Simulation summary

epitaxial Ba0.75Sr0.25O on Si(001), with 4 added O atoms was studied in r2SCAN with HSE06 band edges (remark: this method failed its lab check), where its hole barrier equals 0.80 eV and its photoemission threshold equals 2.62 eV.
La<sub>8</sub>RuRhPt<sub>2</sub> in P2/m was studied in r²SCAN, where its field gradient's asymmetry (Ru) equals 1, its quadrupole coupling size (Ru) equals 92.7 MHz, its highest NQR line (Ru) equals 24.5 MHz, its field gradient Vzz (Rh) equals 9.21 ×10²¹ V/m² and its field gradient's asymmetry (Rh) equals 0.84.
Within r²SCAN, Be<sub>5</sub>H<sub>2</sub>Se<sub>4</sub> in I-4 is found to have a density of 3.80 g/cm³, an energy above competing phases of 95 meV/atom and a cohesive energy of 3.68 eV/atom.
Ba<sub>2</sub>Au<sub>3</sub>Bi in Fmmm was studied in r²SCAN, where its field gradient Vzz (Bi) equals -51.7 ×10²¹ V/m², its field gradient's asymmetry (Bi) equals 0.03, its quadrupole coupling size (Bi) equals 528 MHz and its highest NQR line (Bi) equals 88.0 MHz.
LuBiV<sub>2</sub>O<sub>8</sub> in I-4m2 was studied in r²SCAN, where its mean Bader basin volume (Lu) equals 11.8 Å³, its mean Bader basin volume (Bi) equals 15.6 Å³, its mean Bader basin volume (V) equals 7.5 Å³ and its mean Bader basin volume (O) equals 15.0 Å³.
BiRe<sub>2</sub>O<sub>6</sub> in C2/c was studied in r2SCAN + SOC (remark: The undoped crystal's own electrons and holes change the coefficient by 10 μV/K or more up to 10²¹ per cm³ at 300 K, up to 10²¹ at 600 K and up to 10²¹ at 900 K, and the second set's often at heavier doping and lower temperature too. Those values, of which some even have their sign reversed, hang on the overlap, and on giving electrons and holes the same relaxation time. r2SCAN can close a real gap. HSE06 gives these bands no gap), where its undoped conductivity over relaxation time (300 K) equals 89 ×10¹⁸ per Ω m s, its undoped conductivity over relaxation time (600 K) equals 84 ×10¹⁸ per Ω m s and its undoped conductivity over relaxation time (900 K) equals 79 ×10¹⁸ per Ω m s.
Within r²SCAN, Na2C2O4N8·3H2O in C2 is found to have an electron Frohlich coupling of 16.9, a hole Frohlich coupling of 13.2 and a mean longitudinal polar phonon of 57 meV.
Within HSE06, Ba<sub>2</sub>Mn<sub>2</sub>O<sub>5</sub> in Ama2 is found to have a computed least direct gap of 3.13 eV and a computed band gap with spin-orbit coupling of 3.13 eV.
CdSO3 in R-3 was studied in r²SCAN, where its computed band gap equals 3.68 eV.
Within r²SCAN, Ba<sub>6</sub>SrZr(BO<sub>3</sub>)<sub>6</sub> in R-3 (at 600 K) is found to have a lattice thermal conductivity within one 100 nm grain (a) of 0.84 W/(m K), a lattice thermal conductivity within one 100 nm grain (b) of 0.84 W/(m K) and a lattice thermal conductivity within one 100 nm grain (c) of 0.98 W/(m K).
Within r²SCAN, 6H-CaAlSi is found to have a mean phonon frequency (Ca) of 160 cm-1, a mean phonon frequency (Al) of 251 cm-1 and a mean phonon frequency (Si) of 252 cm-1.
Within r2SCAN+rVV10, a 2D slab of HfZrTi<sub>2</sub>Se<sub>8</sub> in C2/m (1 layer) is found to have a formation energy of -1.34 eV per atom.
Valence-band holes in Ba<sub>2</sub>CuO<sub>2</sub>Br in R-3m was studied in r2SCAN + SOC (remark: The holes are so heavy that they may hop rather than move in bands, which the calculation assumes), where its Seebeck coefficient at 300 K (doping 1e+18 per cm³) equals 829 μV/K, its Seebeck coefficient at 300 K (doping 1e+19 per cm³) equals 631 μV/K, its Seebeck coefficient at 300 K (doping 1e+20 per cm³) equals 432 μV/K and its Seebeck coefficient at 300 K (doping 1e+21 per cm³) equals 232 μV/K.
Within r²SCAN, RbNpF<sub>5</sub> in C2/c is found to have a sizes of spin moments (with spin-orbit coupling, Np) of 2.40 μB.
Li<sub>2</sub>PbMg<sub>3</sub>O<sub>6</sub> in C2/m was studied in r²SCAN, where its bulk over shear modulus equals 1.40, its longitudinal sound speed equals 6.81 km/s, its transverse sound speed equals 4.12 km/s, its mean sound speed equals 4.55 km/s, its Debye temperature equals 630 K and its minimum lattice thermal conductivity equals 1.8 W/(m K).
Within GGA-PBEsol, HgAl<sub>2</sub>Po<sub>4</sub> in I-4 (+1% biaxial strain in the (001) plane) is found to have an energy relative to the unstrained cell of 0.599 meV/atom and a mean in-plane stress, positive in tension of 0.289 GPa.
Within r²SCAN, AgCuHgSiS4 in I-4 is found to have a field gradient's asymmetry (Si) of 0.00, a field gradient Vzz (S) of 9.04 ×10²¹ V/m², a field gradient's asymmetry (S) of 0.73, a quadrupole coupling size (S) of 15.2 MHz and a highest NQR line (S) of 8.24 MHz.
Within HSE06, Cs<sub>2</sub>WS<sub>4</sub> (100) in Pnma (CsS-terminated, with CsS<sub>2</sub> beneath, from the bulk band edges) is found to have a surface ionization energy of 5.66 eV.
Within r²SCAN, 119Sn Mössbauer spectroscopy of Sr<sub>2</sub>Au<sub>5</sub>Sn<sub>2</sub> in C2/m is found to have an isomer shift against CaSnO3 or SnO2 (Sn) of 2.12 mm/s, a quadrupole splitting (Sn) of -1.02 mm/s, a field gradient Vzz (Sn) of 12.1 ×10²¹ V/m² and a field gradient's asymmetry (Sn) of 0.33.
Within HSE06, CaIrSn in P4/nmm (at 3 GPa) is found to have a density of states within about 0.2 eV of the Fermi level of 0.367 states/eV per atom.
Within r2SCAN+U, CsCuCrF6 in Imma (remark: elastically unstable) is found to have an elastic constant (C11) of 112 GPa, an elastic constant (C12) of 40.8 GPa, an elastic constant (C13) of 33.8 GPa, an elastic constant (C22) of 124 GPa, an elastic constant (C23) of 42.8 GPa and an elastic constant (C33) of 77.6 GPa.
A H<sub>i</sub><sup>×</sup> center in In<sub>5</sub>Sn<sub>2</sub> in C2/m (28-atom cell) was studied in r²SCAN, where its density of states within about 0.4 eV of the Fermi level equals 0.445 states/eV per atom.
LiNbO3-type LiTaO<sub>3</sub> was studied in r2SCAN, of the electrons alone, at long wavelengths, where its refractive index equals 2.150 and its birefringence equals 0.006. In the lab, it shows a refractive index of 2.18 and a size of the birefringence of 0.006 (single crystal, at 589 nm).
Sc<sub>5</sub>Zn<sub>4</sub>Ga in P4/mmm was studied in r²SCAN, where its elastic constant (C11) equals 119 GPa, its elastic constant (C12) equals 64.5 GPa, its elastic constant (C13) equals 65.9 GPa, its elastic constant (C33) equals 119 GPa, its elastic constant (C44) equals 77.4 GPa and its elastic constant (C66) equals 76.5 GPa.